* anorthite (Al2CaSi2O8) (P-1): r2SCAN electron Frohlich coupling 2.88, electron polaron binding 176 meV, electron polaron mass 0.86 m_e, mean longitudinal polar phonon 59 meV
* Sr3Sc2Bi4 (C2/m): r2SCAN+rVV10 and r2SCAN electron Frohlich coupling 1.13, electron polaron binding 18 meV, electron polaron mass 1.8 m_e, mean longitudinal polar phonon 16 meV
* tetragonal YPS4 (I4_1/acd): r2SCAN electron Frohlich coupling 2.79, electron polaron binding 88 meV, hole Frohlich coupling 2.12, hole polaron binding 66 meV, hole polaron mass 1.7 m_e, mean longitudinal polar phonon 30 meV
* AuRhS2 (R-3m): r2SCAN electron Frohlich coupling 0.052, electron polaron binding 0.65 meV, electron polaron mass 0.35 m_e, hole Frohlich coupling 0.093, hole polaron binding 1.1 meV, hole polaron mass 0.83 m_e
* monoclinic ZnBi2O4 (C2/m): r2SCAN electron Frohlich coupling 2.52, electron polaron binding 109 meV, electron polaron mass 0.93 m_e, hole Frohlich coupling 3.51, hole polaron binding 150 meV, hole polaron mass 2.3 m_e
* TiAs2O7 (P21/c): r2SCAN electron Frohlich coupling 5.34, electron polaron binding 460 meV, mean longitudinal polar phonon 79 meV
* trigonal Zn2Ba2O2TeSe (P3m1): r2SCAN electron Frohlich coupling 1.17, electron polaron binding 38 meV, electron polaron mass 0.31 m_e, hole Frohlich coupling 2.07, hole polaron binding 69 meV
* tetragonal AlInCu2S4 (I-42m): r2SCAN electron Frohlich coupling 0.359, electron polaron binding 13 meV, electron polaron mass 0.22 m_e, hole Frohlich coupling 0.752, hole polaron binding 28 meV, hole polaron mass 1.0 m_e
* monoclinic LiYO2 (P21/c): r2SCAN electron Frohlich coupling 2.00, electron polaron binding 151 meV, electron polaron mass 0.73 m_e, mean longitudinal polar phonon 73 meV
* La4O4Se2S (Amm2): r2SCAN electron Frohlich coupling 1.73, electron polaron binding 71 meV, electron polaron mass 0.57 m_e, hole Frohlich coupling 2.64, hole polaron binding 104 meV, hole polaron mass 2.4 m_e
* orthorhombic Y2SrS4 (Pnma): r2SCAN electron Frohlich coupling 1.87, electron polaron binding 68 meV, electron polaron mass 0.82 m_e, hole Frohlich coupling 2.51, hole polaron binding 96 meV, mean longitudinal polar phonon 36 meV
* monoclinic TaO5P (Cc): r2SCAN electron Frohlich coupling 4.02, electron polaron binding 278 meV, mean longitudinal polar phonon 66 meV